Calculated properties

According to r²SCAN, the neutral boron interstitial in 312 MAX phase Hf3C2Sn (supercell size: 36 atoms) has a largest atomic shift in the host crystal of 0.204 Å.

At the GGA-PBEsol level, the neutral boron interstitial in Nb-Co compound NbCo5 (F-43m) (supercell size: 24 atoms) shows a largest atomic shift in the host crystal of 0.570 Å.